Simulation summary

## tetragonal BiSn2La5 (space group No. 140)
r²SCAN results
E above hull: 24 meV atom⁻¹
cohesive energy per atom: 4.43 eV per atom
electronic density of states at the Fermi level N(EF): 0.63 per eV per atom
bare Sommerfeld coefficient: 11.92 mJ/(mol K²)
calculated density: 6.92 g/cm3
SOC-corrected formation energy: -0.863 eV per atom

## orthorhombic NiHfSi (space group No. 62)
r²SCAN results
average atomic volume at room temperature: 14.55 Å3/atom
ρ(300 K): 10.09 g/cm3
static bulk modulus B0: 183 GPa
bulk modulus at 0 K: 180 GPa
bulk modulus at room temperature: 177 GPa
Cp at room temperature: 68.4 J/(mol K)

## MgRh2Al (space group P4/mmm)
PBEsol+DMFT results
Sommerfeld coefficient γ: 2.912 mJ/(mol K²)

## tetragonal Fe5VSc2B2 (space group No. 127)
r²SCAN results
E above hull: 208 meV atom⁻¹
cohesive energy per atom: 5.03 eV per atom
electronic density of states at the Fermi level N(EF): 0.58 per eV per atom
bare Sommerfeld coefficient: 13.7 mJ/(mol K²)
calculated density: 6.17 g/cm3

## monoclinic TiCr2Te4 (space group No. 12)
r2SCAN+rVV10 results
isochoric molar heat capacity at 50 K: 62.3 J/(mol K)
isochoric molar heat capacity at 100 K: 122.5 J/(mol K)
isochoric molar heat capacity at 200 K: 158.2 J/(mol K)
isochoric molar heat capacity at 298 K: 166.6 J/(mol K)
isochoric molar heat capacity at 600 K: 172.9 J/(mol K)
isochoric molar heat capacity at 1000 K: 173.6 J/(mol K)

## hexagonal Mn7Pt (space group No. 187), using the PtNi7 cell parameters
PBEsol+DMFT results
Sommerfeld coefficient γ: 39.672 mJ/(mol K²)

## orthorhombic RuNiFeV (space group No. 47)
r²SCAN results
E above hull: 54 meV atom⁻¹
cohesive energy per atom: 5.23 eV per atom
electronic density of states at the Fermi level N(EF): 0.66 per eV per atom
bare Sommerfeld coefficient: 6.24 mJ/(mol K²)
calculated density: 9.01 g/cm3

## orthorhombic thulium orthoferrite (TmFeO3)
r2SCAN+U results
vibrational entropy S_vib at T = 50 K: 7.0 J/(mol K)
vibrational entropy S_vib at T = 100 K: 25.0 J/(mol K)
vibrational entropy S_vib at T = 200 K: 66.0 J/(mol K)
vibrational entropy S_vib at T = 298 K: 101.0 J/(mol K)
vibrational entropy S_vib at T = 600 K: 177.5 J/(mol K)
vibrational entropy S_vib at T = 1000 K: 238.5 J/(mol K)

## monoclinic Mo4W5Ta4 (space group No. 12)
r²SCAN results
E above hull: 50 meV atom⁻¹
cohesive energy per atom: 7.35 eV per atom
electronic density of states at the Fermi level N(EF): 0.42 per eV per atom
bare Sommerfeld coefficient: 13.0 mJ/(mol K²)
calculated density: 15.83 g/cm3
SOC-corrected formation energy: -0.100 eV per atom

## marcasite FeTe2 (space group Pnnm), at 3 GPa
PET-OMAD-S (machine-learned potential) results
minimum optical phonon frequency ω_min at the Γ point (imaginary modes negative): 105.1 cm^-1
coefficient of linear expansion at room temperature averaged over the three principal axes: 8.668 ×10⁻⁶ K⁻¹
heat-capacity-weighted average of the mode Grüneisen parameters at room temperature: 1.569
molar heat capacity at constant pressure and 300 K: 70.68 J/(mol K)
S at 298.15 K: 94.35 J/(mol K)
observed: FeTe2 (Pnnm) at ambient pressure: heat capacity = 73.89 J/(mol K) (302.2 K); FeTe2 (ε, Pnnm) at ambient pressure: standard entropy = 23.94 cal/(mol K) (298 K)

## Ba8GaN2 (space group C2/m)
r2SCAN+rVV10 results
E above hull: 86 meV atom⁻¹
cohesive energy per atom: 3.12 eV per atom
electronic density of states at the Fermi level N(EF): 0.37 per eV per atom
bare Sommerfeld coefficient: 9.6 mJ/(mol K²)
calculated density: 3.51 g/cm3

## tetragonal TaTiHf2N (space group No. 123)
PBEsol+DMFT results
Sommerfeld coefficient γ: 7.505 mJ/(mol K²)

## orthorhombic Mo2Y5C7 (space group No. 65)
r²SCAN results
E above hull: 0.0 meV atom⁻¹
cohesive energy per atom: 6.55 eV per atom
electronic density of states at the Fermi level N(EF): 0.24 per eV per atom
bare Sommerfeld coefficient: 8.0 mJ/(mol K²)
calculated density: 5.85 g/cm3

## hexagonal Ni4SrBaSi2 (space group No. 187)
r²SCAN results
E above hull: 23 meV atom⁻¹
cohesive energy per atom: 4.44 eV per atom
electronic density of states at the Fermi level N(EF): 0.62 per eV per atom
bare Sommerfeld coefficient: 11.60 mJ/(mol K²)
calculated density: 5.64 g/cm3

## hexagonal Cu2PtMg3Y3 (space group No. 189)
r²SCAN results
E above hull: 26 meV atom⁻¹
cohesive energy per atom: 3.89 eV per atom
electronic density of states at the Fermi level N(EF): 0.96 per eV per atom
bare Sommerfeld coefficient: 20.25 mJ/(mol K²)
calculated density: 5.70 g/cm3
SOC-corrected formation energy: -0.445 eV per atom

## orthorhombic Rh5Zr2Si (space group No. 55)
r²SCAN results
E above hull: 0.0 meV atom⁻¹
cohesive energy per atom: 6.38 eV per atom
electronic density of states at the Fermi level N(EF): 0.43 per eV per atom
bare Sommerfeld coefficient: 8.08 mJ/(mol K²)
calculated density: 10.03 g/cm3